[r2SCAN+rVV10] Pb₃Rh₂Se₃ (R3̄): bulk modulus = 83 GPa
[r2SCAN+rVV10 with HSE06 band edges] I4/mmm Sr2TiO4(001) on P63/mmc Al5C3N(0001): valence band offset of Sr₂TiO₄ with respect to Al₅C₃N = -2.45 eV, conduction band offset of Sr₂TiO₄ with respect to Al₅C₃N = -1.22 eV
[r2SCAN+rVV10] Cs₂SnPoSe₂ (C2/m): atomic volume = 41.8 Å³/atom
[r²SCAN] VRuRh (P3m1): atomic volume = 13.5 Å³/atom
[r2SCAN+U] MgNi₂O₃ (Immm): √⟨u_a²⟩ of O at 298 K = 0.065 Å, rms displacement of O along the b axis at 298 K = 0.065 Å, root-mean-square displacement of oxygen along the c axis at 298 K = 0.065 Å
[r²SCAN] Sr₂Al₃Ge (Pmm2): mean Sr Bader volume = 21.2 Å³, mean Al Bader volume = 26.2 Å³, mean Ge Bader volume = 40.7 Å³
[HSE] chalcopyrite AgGaSe₂, Si incorporated on the Ga sublattice (SiGa): (+1/0) CTL above the VBM = 1.42 eV, (+1/0) CTL below the CBM = 0.01 eV
[PBEsol+DMFT] HfPt₄In (P2₁/m), Fe incorporated on the Pt sublattice (FePt) (next to 3 Hf, 1 In and 8 Pt), substitution level 1/16: largest paramagnetic-state d-shell local moment at long times = 2.585 Bohr magnetons, max. d-shell μ_inst = 2.748 Bohr magnetons